Calculated properties

YMg2Ni (space group Cmcm, no. 63)
functional: r2SCAN
electron population outside the atomic regions per formula unit: 0.08

Ca5AgAu2 (space group I4/mcm, no. 140)
functional: r2SCAN
electron population outside the atomic regions per formula unit: 0.11

LaYMg (space group I4mm, no. 107)
functional: r2SCAN
electron population outside the atomic regions per formula unit: 0.09

Ca2YMg9 (space group R-3m, no. 166)
functional: r2SCAN
electron population outside the atomic regions per formula unit: 2.90